* bismite (Bi<sub>2</sub>O<sub>3</sub>): GGA-PBEsol unit cell volume (20 atoms) 324.4 Å³, volume per atom 16.22 Å³
* NdP<sub>4</sub>RbRu<sub>4</sub> (C2/m): r2SCAN meta-GGA unit cell volume 372.6 Å³, number of formula units Z 2
* Sc2I3 (C2/m): vdW-DF3-opt2 unit cell volume 669.0 Å³, number of atoms in the cell 20
* CoP<sub>2</sub> (P2<sub>1</sub>/c): GGA-PBEsol unit cell volume 151.8 Å³, number of formula units Z 4
* Pd<sub>6</sub>Sc<sub>5</sub>Ti (Immm): r2SCAN meta-GGA unit cell volume (Z = 2) 421.4 Å³
* Cu<sub>2</sub>NiSr (R3m): PET-OMat-S (machine-learned potential) unit cell volume (hexagonal axes) 233.3 Å³, number of atoms in the cell 12
* AgAl<sub>4</sub>ScSe<sub>8</sub> (R3m): PET-MAD-S 1.6 (machine-learned potential) unit cell volume (hexagonal axes) 948.2 Å³, number of atoms in the cell 42, volume per atom 22.58 Å³
* FeNbO3 (Pnma): r2SCAN+U unit cell volume (20 atoms) 222.6 Å³, volume per atom 11.13 Å³
* C<sub>2</sub>Dy<sub>2</sub>Fe<sub>14</sub>Ga<sub>3</sub> (C2/m): GGA-PBE unit cell volume (Z = 2) 534.7 Å³
* B2 RuAl (Pm-3m): GGA-PBE unit cell volume 27.19 Å³, number of formula units Z 1
* HgSe<sub>2</sub>Zn (Pmc2<sub>1</sub>): r2SCAN meta-GGA unit cell volume 207.3 Å³, number of formula units Z 2
* Bi<sub>8</sub>Cu<sub>2</sub>LiSb (P3m1): r2SCAN+rVV10 unit cell volume (Z = 1) 357.1 Å³
* Mg<sub>3</sub>SSe<sub>2</sub> (Immm): TM unit cell volume (Z = 2) 229.8 Å³
* AuBa<sub>4</sub>S<sub>3</sub> (Pmmm): r2SCAN+rVV10 unit cell volume (Z = 1) 267.6 Å³
* monteponite (CdO): revPBE unit cell volume 111.2 Å³, number of formula units Z 4
* Ni5PdIn9 (P31m): HSE12s unit cell volume 269.1 Å³, number of formula units Z 1